| formula | symmetry | method | result |
|---|---|---|---|
| ZnSe | - | PBE | cell volume 188.8 Å³; number of formula units Z 4; volume per atom 23.60 Å³ |
| Eu2TiTaO6 | #123 | r2SCAN | cell volume 125.1 Å³; number of formula units Z 1 |
| PdTeSe | #12 | SevenNet-l3i5 (machine-learned potential) | cell volume (Z = 4) 274.7 Å³ |
| LiNiIrF6 | #102 | r2SCAN+U | cell volume 200.9 Å³; number of atoms in the cell 18 |
| ScCu2Ga4 | #166 | PBEsol | cell volume (hexagonal axes, Z = 3) 325.1 Å³ |
| Ga2Al2AsP3 | #42 | r2SCAN | cell volume 671.6 Å³; number of formula units Z 4; volume per atom 20.99 Å³ |
| MgFeAlSbTe3 | #7 | r2SCAN | cell volume (Z = 2) 430.1 Å³ |
| Sn3Si7 | #160 | PET-OMAD-S (machine-learned potential) | cell volume (hexagonal axes) 719.2 Å³; number of formula units Z 3; volume per atom 23.97 Å³ |
| Nb2Si | #164 | BLYP | cell volume 55.91 Å³; number of formula units Z 1 |
| t-Te | - | LDA | cell volume (3 atoms) 92.77 Å³ |
| K2LiAlP2 | Ibam | r2SCAN+rVV10 | cell volume 543.1 Å³; number of formula units Z 4 |
| LaCuRuGe2 | #22 | r2SCAN | cell volume 371.3 Å³; number of atoms in the cell 20; volume per atom 18.57 Å³ |
| Pr3Ga3Ge2O10S3 | #190 | B3LYP | cell volume 680.0 Å³; number of formula units Z 2 |
| HfNb5CrN7 | #107 | r2SCAN | cell volume 298.5 Å³; number of formula units Z 2 |
| InSc2Ni | #123 | r2SCAN | cell volume 76.15 Å³; number of formula units Z 1 |
| NbWMo | P3m1 | r2SCAN | cell volume (3 atoms) 49.16 Å³; volume per atom 16.39 Å³ |